| Formula | Space group | Functional | Result |
|---|---|---|---|
| MnAuGa | P-6m2 | r2SCAN | maximum spin moment within an atomic sphere 4.19 μ_B |
| Ti2Au2In | P4/mbm | r2SCAN | maximum spin moment within an atomic sphere 0.65 μ_B; avg. spin splitting (VBM − 1 eV to VBM) 0.041 eV; avg. spin splitting (CBM to CBM + 1 eV) 0.039 eV; maximum current spin polarization 18 % |
| Cs3BiPu2Te6 | C2/m | r²SCAN+rVV10 | maximum spin moment within an atomic sphere 4.97 μ_B |
| TiGeVO6 | P42nm | r²SCAN+U | maximum spin moment within an atomic sphere 0.81 μ_B; avg. spin splitting (VBM − 1 eV to VBM) 0.011 eV; avg. spin splitting (CBM to CBM + 1 eV) 0.045 eV |
| Ti3VZn2 | P4/mmm | r2SCAN | maximum spin moment within an atomic sphere 1.91 μ_B |
| LiScNpS4 | Imma | r2SCAN | maximum spin moment within an atomic sphere 2.93 μ_B |
| YCrS3 | Pnma | r2SCAN | maximum spin moment within an atomic sphere 2.68 μ_B; total energy of the lowest non-AM ordering minus that of the lowest AM ordering -9.1 meV per magnetic atom |
| Ti2FeNiRh2Al2 | P-4m2 | r2SCAN | maximum spin moment within an atomic sphere 1.30 μ_B |